WC gives hexagonal MgAu2Ga (P63/mmc) a cell volume of 144.8 Å³, a number of atoms in the cell of 8 and a volume per atom of 18.10 Å³.
PBEsol predicts that LiGaTe2 (R-3m) has a cell volume (hexagonal axes) of 287.0 Å³ and a number of atoms in the cell of 12.
r2SCAN+rVV10 predicts that orthorhombic Cs2MnGeF6 (Amm2) has a cell volume of 347.4 Å³ and a number of formula units Z of 2.
PET-MAD-S 1.6 (machine-learned potential) predicts that monoclinic Sc4InN5 (C2/m) has a cell volume of 231.2 Å³ and a number of formula units Z of 2.
PBE predicts that Mg4Cu3AuSn4 (P-43m) has a cell volume of 252.3 Å³ and a number of atoms in the cell of 12.
PET-MAD-S 1.6 (machine-learned potential) gives rhombohedral AgSnCl3 (R-3) a cell volume (hexagonal axes) of 823.4 Å³ and a number of formula units Z of 6.
r²SCAN predicts that Zr2Cu2GeSiSb2 (P-4m2) has a cell volume of 148.4 Å³, a number of formula units Z of 1 and a volume per atom of 18.55 Å³.
PET-OMat-S (machine-learned potential) gives hexagonal Lu2TeSeH2 (P-6m2) a cell volume of 102.0 Å³ and a number of atoms in the cell of 6.
SCAN gives tetragonal YNiHgSn2 (I-4m2) a cell volume of 220.4 Å³, a number of atoms in the cell of 10 and a volume per atom of 22.04 Å³.
r2SCAN+D3(BJ) predicts that Cs2AuCl (P4/mmm) has a cell volume (4 atoms) of 145.0 Å³.
HSE06 predicts that orthorhombic Bi2ZrO5 (Pnma) has a cell volume (32 atoms) of 426.9 Å³.
GFN1-xTB (tight binding) predicts that trigonal ScGa4AlP6 (P3m1) has a cell volume of 263.6 Å³ and a number of formula units Z of 1.